First-principles data

1. orthorhombic La$_{3}$MoO$_{7}$ [P2$_{1}$2$_{1}$2$_{1}$, no. 19], at T = 300 K: r2SCAN+U cutoff frequency for 50% of the phonon heat transport in 100 nm grains 53 cm^-1, cutoff frequency for 90% of the phonon heat transport in 100 nm grains 219 cm^-1